According to rev-vdW-DF2, orthorhombic Ge2PBr (Pmn2_1) has a cell volume V of 187.3 Å³ and a number of formula units Z of 2.
According to r²SCAN+rVV10, MoAsTe2 (P-3m1) has a cell volume V of 204.9 Å³, a number of formula units Z of 2 and a volume per atom of 25.61 Å³.
According to HSE06, farringtonite Mg3(PO4)2 (P21/c) has a cell volume V (26 atoms) of 319.8 Å³.
According to r²SCAN+U, triclinic CsTaW6SbO26N (P1) has a cell volume V (36 atoms) of 550.4 Å³ and a volume per atom of 15.29 Å³.
According to r2SCAN, monoclinic BaS8 (C2) has a cell volume V (18 atoms) of 523.3 Å³.
At the r²SCAN+rVV10 level, monoclinic SnInLiCl4 (P2_1/m) shows a cell volume V (Z = 2) of 386.1 Å³ and a volume per atom of 27.58 Å³.
According to r2SCAN, orthorhombic Tm2BaO4 (Cmcm) has a cell volume V (Z = 4) of 422.8 Å³.
According to r2SCAN, Li2AgF4 (P21/c) has a cell volume V of 156.5 Å³ and a number of atoms in the cell of 14.
According to HSE06+D3, BiSI (Pnma) has a cell volume V of 343.6 Å³, a number of atoms in the cell of 12 and a volume per atom of 28.63 Å³.
At the vdW-DF2 level, tetragonal K2TeCl4 (I4/mmm) shows a cell volume V of 447.3 Å³ and a number of formula units Z of 2.
According to PBEsol, cubic ZrYF6 (Fm-3m) has a cell volume V of 620.5 Å³, a number of atoms in the cell of 32 and a volume per atom of 19.39 Å³.
According to r2SCAN, hexagonal WNbCsN4 (P6_3) has a cell volume V of 300.6 Å³ and a number of formula units Z of 2.